Computed values

* La2ZnSnO6 [R-3], 119Sn nuclear gamma resonance (NGR) spectrum: DFT-r2SCAN Sn IS vs. CaSnO3 or SnO2 0.16 mm/s, quadrupole splitting ΔE_Q of Sn -0.17 mm/s, electric field gradient (EFG) V_zz at tin nuclei 2.04 ×10²¹ V/m², electric field gradient asymmetry η at the tin nucleus 0.00